* cubic In1 La2 Mg1 (Fm-3m, No. 225): DFT (r2SCAN) wavelength (dip in reflectance) 540 nm, reflectance (dip in reflectance) 55 %
* La2GaSb (Cmcm): r²SCAN+rVV10 states at the Fermi level 0.46 per eV per atom
* trigonal Co1 Sn2 Ta6 (P31m, No. 157), point defect Pb_Sn, on 1 of 6 sublattice sites: TASK density of states within about 0.4 eV of the Fermi level 0.521 states/eV per atom
* tetragonal Cu4 Zn5 Zr1 (P4/mmm, No. 123): DFT (r2SCAN) absorption of a small sphere in water (400 to 700 nm) 24 μm²/μm³, absorption of a small sphere in water (700 to 1350 nm) 2.0 μm²/μm³
* orthorhombic Ni6 Ta1 V1 (Cmmm, No. 65), uniaxial ε_[100] = +3%, ε⊥ = 0: DFT (r2SCAN) (remark: without LO-TO splitting) top optical phonon 274 cm-1
* cubic Mg6 O8 Pd1 (Fm-3m, No. 225): DFT (r2SCAN) electron density of states mass 1.8 m_e, effective density of conduction states at 300 K 6.1e+19 per cm³, distance to the next conduction band 0.90 eV, hole mass 12 m_e, hole density of states mass 33 m_e, effective density of valence states at 300 K 4.8e+21 per cm³
* Zr5C4N (C2/m): DFT-LDA density of states within about 0.4 eV of the Fermi level 0.185 states/eV per atom
* tetragonal MgSiAs2(100) on top of chalcopyrite MgGeP2(100), coincidence cell 2: hybrid DFT (HSE06) (remark: not checked against measurements) valence offset (film less substrate) 0.32 eV, conduction offset (film less substrate) -0.01 eV